* NaB3O3(OH)4 in C2/c: r²SCAN formation enthalpy -1.97 eV per atom
* hexagonal Lu₃NiGa₂Al₃ in P6̄2m: SevenNet-l3i5 (machine-learned potential) formation enthalpy -0.66 eV per atom
* orthorhombic ruthenium monosilicide in Pnma: HSE (remark: doubtful: it includes the strain energy of another functional's geometry) formation enthalpy -0.72 eV per atom; vs measured: RuSi (phase not stated): formation enthalpy -67 kJ/mol (298 K)
* monoclinic SrYScTe₄ in P2/m: GAM formation enthalpy -1.00 eV per atom
* orthorhombic Ti₃NSe in Cmcm: mBEEF (remark: doubtful: it includes the strain energy of another functional's geometry) formation enthalpy -1.23 eV per atom
* monoclinic K₂NaCu₂Br₆ in C2/m: r²SCAN+U+rVV10 formation enthalpy -1.20 eV per atom
* ScAlO3 in R-3: r²SCAN formation enthalpy -3.51 eV per atom
* YAlTiO5 in Pbam: r²SCAN formation enthalpy -3.56 eV per atom
* monoclinic TaVCo₂Ni₂Si₆ in Pm, 1/1 superlattice: r²SCAN formation enthalpy -0.43 eV per atom
* hexagonal Cs₃B₆H₁₂Se₄Br in P6₃mc: r²SCAN formation enthalpy -0.51 eV per atom
* hexagonal HfNiIr in P6₃/mmc: r²SCAN formation enthalpy -0.76 eV per atom
* Cs6Ag2Br3Cl in C2/m: r²SCAN+rVV10 formation enthalpy -1.30 eV per atom
* tetragonal Ti₃Mo₅ in P4/mmm: vdW-DF-cx (remark: doubtful: it includes the strain energy of another functional's geometry) formation enthalpy -0.13 eV per atom
* monoclinic In₂NbCl₄F₂ in C2/m: r²SCAN+rVV10 formation enthalpy -1.82 eV per atom
* orthorhombic perovskite SrNbO₃: r²SCAN formation enthalpy -3.10 eV per atom
* tetragonal SrNiZnGe₂ in I4mm: BEEF-vdW formation enthalpy -0.37 eV per atom
* monoclinic Ag₂IrF₆ in C2/m: r²SCAN formation enthalpy -1.49 eV per atom
* triclinic MnP₄O₁₁ in P1̄: r²SCAN+U formation enthalpy -2.35 eV per atom
* monoclinic Si(SeO₃)₂ in P2₁/c: r²SCAN formation enthalpy -1.46 eV per atom
* L12 Mn3Ir in Pm-3m: r²SCAN formation enthalpy -0.36 eV per atom
* CaNiO2 in R-3m: r²SCAN+U formation enthalpy -2.21 eV per atom
* AuCu3-type LaPd₃: rVV10 formation enthalpy -0.80 eV per atom
* orthorhombic NaGaTeS in I2₁2₁2₁: r²SCAN+rVV10 formation enthalpy -0.89 eV per atom
* LiSmS2 in R-3m: MACE-MPA-0 (machine-learned potential) formation enthalpy -1.81 eV per atom
* tetragonal Y₂BeSi₂ in P4/mbm: r²SCAN formation enthalpy -0.56 eV per atom
* monoclinic La₃NOSeS in Cm: r²SCAN formation enthalpy -2.62 eV per atom
* cubic Fe₄Ru₇CuSn₄ in P4̄3m: r²SCAN formation enthalpy -0.08 eV per atom
* tetragonal YIr₄Ga₆ in I4̄2m: r²SCAN+SOC (remark: doubtful: it includes the strain energy of another functional's geometry) formation enthalpy -0.56 eV per atom
* orthorhombic ZrSiC₂ in Pmc2₁: r²SCAN formation enthalpy -0.26 eV per atom
* Mn17Si2C4 in P21/m: r²SCAN formation enthalpy -0.09 eV per atom
* rhombohedral Mg₂HgO₃ in R3̄m: r²SCAN+rVV10 formation enthalpy -2.15 eV per atom
* orthorhombic V₆Ru₅Pt in Cmmm: r²SCAN formation enthalpy -0.30 eV per atom